DFT results

PET-OMat-S (machine-learned potential) predicts that NbV3O8 [P2/m] has a bulk modulus K of 190 GPa. r²SCAN+rVV10 gives Mg4As2Te [Fd-3m] a bulk modulus K of 49 GPa. PET-OMat-S (machine-learned potential) predicts that HfPdMn [I4mm] (remark: not the ground state) has a bulk modulus K of 113 GPa. r2SCAN predicts that ZrPt12Sn3 [P4/mmm] has a bulk modulus K of 224 GPa. r²SCAN+rVV10 gives Cd(NH3)2Cl2 [Cmm2] a bulk modulus K of 26 GPa. r2SCAN gives TiNi6Zn [P4/mmm] a bulk modulus K of 203 GPa. r2SCAN predicts that Er3Rh2Ge2Si [Cmcm] has a bulk modulus K of 118 GPa. r2SCAN predicts that Hf2AlGe [P21/m] has a bulk modulus K of 133 GPa. PET-OMAD-S (machine-learned potential) gives ZrNbAs [P4/nmm] (remark: doubtful: the cell is unstable against strain in DFT) a bulk modulus K of 148 GPa. r²SCAN+rVV10 predicts that RbRhS2 [R-3m] has a bulk modulus K of 75 GPa. PET-MAD-S 1.6 (machine-learned potential) gives PbCdSSe [R-3m] a bulk modulus K of 61 GPa. r²SCAN+rVV10 predicts that BaRhSb [P213] has a bulk modulus K of 65 GPa. r2SCAN gives ZnAl2GeN4 [P-42m] a bulk modulus K of 202 GPa. r2SCAN gives ZrPd6Au5 [Cmmm] a bulk modulus K of 169 GPa. SevenNet-0 (machine-learned potential) predicts that KInO2 [P-3m1] has a bulk modulus K of 84 GPa. r²SCAN+rVV10 gives ZrGeTeSe3 [Cmc21] a bulk modulus K of 27 GPa. r2SCAN predicts that AgPd4Se8 [F-43m] has a bulk modulus K of 56 GPa. r2SCAN predicts that Na3Au5S4 [Ccce] has a bulk modulus K of 36 GPa. PBEsol predicts that MnRu5Ga4 [P4/mmm] (at the lattice parameters of MnCo5Ga4) has a bulk modulus K of 447 GPa. r²SCAN+rVV10 predicts that C8H16Au2N8Zn [C2/m] has a bulk modulus K of 15 GPa. r2SCAN gives UCo2Ge2 [I4/mmm] a bulk modulus K of 134 GPa. r2SCAN gives MoCr3 [Cmcm] a bulk modulus K of 144 GPa. r2SCAN predicts that Al5P3Sb2 [I-4m2] has a bulk modulus K of 74 GPa. r2SCAN gives FeCo2Ni3Pt3 [C2] a bulk modulus K of 221 GPa. r2SCAN gives Ta2Fe3Sn [P63/mmc] a bulk modulus K of 168 GPa. PBEsol gives LuCoC2 [P4/nmm] a bulk modulus K of 211 GPa. r²SCAN+rVV10 predicts that NbSeO5 [P1] has a bulk modulus K of 45 GPa. r2SCAN predicts that Pt5Se4 [P21/c] has a bulk modulus K of 144 GPa. r²SCAN+rVV10 predicts that Ga5Si2As5Te4 [C222] has a bulk modulus K of 38 GPa. r²SCAN+U predicts that V2SiO4 [Fddd] has a bulk modulus K of 145 GPa. r2SCAN gives Mo2CrB2 [P4/mbm] a bulk modulus K of 282 GPa. r2SCAN predicts that CuScS2 [P3m1] has a bulk modulus K of 91 GPa.